Formula	Method	Result
magnesium defect in Al5Ga31N36	HSE06 with charge correction, and PBE+U band edges corrected to HSE06	defect energy level relative to the valence band maximum 0.4066 eV; PL emission energy 2.86 eV
Ba impurity in a 10 nm Al9Ga12In15N36 layer	VASP (HSE06 on PBE+U geometries)	defect energy level relative to the valence band maximum 1.153 eV; barrier to non-radiative electron capture 0.146 eV; log10 of the Shockley–Read–Hall lifetime -8.14 s; log₁₀ IQE at 10 A/cm² 0.0985 %